Computed values

| compound | symmetry | system | theory | result |
|---|---|---|---|---|
| Ag2SnTeS2 | Imm2 | point defect Vac_Ag, in the growth that favours it most | r²SCAN+rVV10 with HSE06 band edges | formation energy for EF in the middle of the band gap 0.54 eV |
| Nb4Mo3Ni | Pmmm | - | MACE-MPA-0 (machine-learned potential) | volume 16.4 Å³ per atom |